First-principles data

ZnNiO₂ (space group No. 160), spins 90° spiral by rev-vdW-DF2+U => total magnetic moment per atom 0.00 μ_B/atom